{"compound": "rhombohedral LiBiO3", "space_group": "No. 167", "method": "GGA-PBEsol", "cell volume (hexagonal axes, Z = 6) [Å³]": 358.4}
{"compound": "CuAl6", "space_group": "C2/m", "method": "DFT-LDA", "cell volume [Å³]": 210.9, "number of formula units Z": 2}
{"compound": "Mg2ZrIr3", "space_group": "Cmmm", "method": "GGA-PBEsol", "cell volume (Z = 4) [Å³]": 373.1}
{"compound": "cubic Nb3Hg", "space_group": "No. 223", "method": "GGA-PBEsol", "cell volume (8 atoms) [Å³]": 142.9, "volume per atom [Å³]": 17.87}
{"compound": "K3ScF2Cl4", "space_group": "I4/mmm", "method": "GGA-PBE", "cell volume (Z = 2) [Å³]": 745.0}
{"compound": "orthorhombic Zr3Ni4Si4", "space_group": "No. 71", "method": "GGA-PBEsol", "cell volume [Å³]": 307.2, "number of atoms in the cell": 22}
{"compound": "CrB-type SrSi", "space_group": "Cmcm", "method": "r2SCAN+rVV10", "cell volume [Å³]": 219.0, "number of formula units Z": 4}
{"compound": "monoclinic KLiCdO2", "space_group": "No. 12", "method": "r2SCAN meta-GGA", "cell volume (20 atoms) [Å³]": 292.4}
{"compound": "B19 TiPd", "space_group": "Pmma", "method": "BEEF-vdW", "cell volume (Z = 2) [Å³]": 63.76}
{"compound": "FeBe3", "space_group": "Pm-3m", "method": "OFR2", "cell volume [Å³]": 33.44, "number of atoms in the cell": 4}
{"compound": "orthorhombic MgZnO2", "space_group": "No. 65", "method": "rigid-ion Morse (force field)", "cell volume [Å³]": 198.1, "number of formula units Z": 4}
{"compound": "tetragonal AgReO2F4", "space_group": "No. 113", "method": "r2SCAN+rVV10", "cell volume (16 atoms) [Å³]": 233.0}
{"compound": "triclinic MnSc2S2Se2", "space_group": "No. 1", "method": "GGA-PBEsol", "cell volume (7 atoms) [Å³]": 178.4}
{"compound": "monoclinic Sc2Fe2C3", "space_group": "No. 12", "method": "r2SCAN meta-GGA", "cell volume [Å³]": 160.6, "number of formula units Z": 2}
{"compound": "HfPd5Au6", "space_group": "Immm", "method": "r2SCAN meta-GGA", "cell volume [Å³]": 396.0, "number of formula units Z": 2}
{"compound": "Ti3Ta3C4", "space_group": "P3m1", "method": "GGA-PBEsol", "cell volume (Z = 1) [Å³]": 125.8, "volume per atom [Å³]": 12.58}